Simulation summary

Calculations on RuCu2Al3 [P4/mmm] with AM05 yield a unit cell volume of 78.15 Å³ and a number of formula units Z of 1.